Calculated properties

Q: What does r2SCAN+SOC give for mobile holes (h⁺) in CaGa<sub>2</sub>P<sub>2</sub> (P6<sub>3</sub>/mmc, No. 194) (remark: The undoped crystal's own electrons and holes change the coefficient by 10 μV/K or more up to 10¹⁸ per cm³ at 600 K and up to 10¹⁹ at 900 K, and the second set's often at heavier doping and lower temperature too. Those values hang on the gap, and on giving electrons and holes the same relaxation time. r2SCAN usually makes a gap too narrow. HSE06 gives these bands a gap of 0.76 eV)?
A: The highest power factor over relaxation time (300 K) is 2.3 ×10¹⁰ W/(m K² s), the highest power factor over relaxation time (600 K) is 6.3 ×10¹⁰ W/(m K² s) and the highest power factor over relaxation time (900 K) is 11 ×10¹⁰ W/(m K² s).

Q: What does HSE06+SOC give for mobile electrons in RbSc<sub>5</sub>Te<sub>8</sub> (C2/m, No. 12)?
A: The highest power factor over relaxation time (300 K) is 12 ×10¹⁰ W/(m K² s), the highest power factor over relaxation time (600 K) is 24 ×10¹⁰ W/(m K² s) and the highest power factor over relaxation time (900 K) is 34 ×10¹⁰ W/(m K² s).

Task: estimate the r2SCAN+SOC result for mobile electrons in Zn<sub>5</sub>Te<sub>4</sub>S (Imm2, No. 44).
Answer: highest power factor over relaxation time (300 K) 3.7 ×10¹⁰ W/(m K² s), highest power factor over relaxation time (600 K) 10 ×10¹⁰ W/(m K² s) and highest power factor over relaxation time (900 K) 18 ×10¹⁰ W/(m K² s)

Q: What does r2SCAN+SOC give for mobile electrons in tin niobate (R3, No. 146) (remark: The electrons are so heavy that they may hop rather than move in bands, which the calculation assumes)?
A: The highest power factor over relaxation time (300 K) is 2.6 ×10¹⁰ W/(m K² s), the highest power factor over relaxation time (600 K) is 1.6 ×10¹⁰ W/(m K² s) and the highest power factor over relaxation time (900 K) is 2.2 ×10¹⁰ W/(m K² s).